formula; space group; method; remark; magnetic moment per formula unit [μB]
CsRh10Al8Te2; I4/mmm; r²SCAN; -; 0.00
orthorhombic tin monoxide; Iba2; optB86b-vdW; -; 0.00
hexagonal Sr5VSb4; P-6m2; r²SCAN; -; 0.00
tetragonal MgZn2MnS4; I-42m; r²SCAN; -; 0.00
trigonal CaPbLaOF5; P3m1; PBE0; -; 0.00
monoclinic HfMoZrTiO8; P2; r²SCAN; another spin order may be lower; 2.00
rhombohedral Li2PtCd2; R-3m; r²SCAN; -; 0.00
cubic beryllium aluminate; Fd-3m; r2SCAN+rVV10; -; 0.00